Computed values

formula	symmetry	method	remark	result
Mn6OF11	Cm	r²SCAN+U	without LO-TO splitting	highest phonon wavenumber at q = 0 (without LO–TO splitting) 588 cm⁻¹
TiSi2 (021) (Cmcm)/MgO (100)	-	r²SCAN+rVV10	this method failed a lab check: work of separation	ideal work of separation 0.698 J/m²
Ti4ZnN3	P63/mmc	G0W0 from r²SCAN	-	τe at 2 eV (G₀W₀) 4.1 fs; G₀W₀ IMFP for 2 eV electrons 0.8 nm; G₀W₀ IMFP for 5 eV electrons 0.2 nm; hot-hole lifetime at 2 eV (G0W0) 3.3 fs; hot-hole inelastic mean free path λh at 2 eV from one-shot GW 1.3 nm
UBe2Ba2O6	R-3m	r²SCAN+U	-	μ0M 0.14 T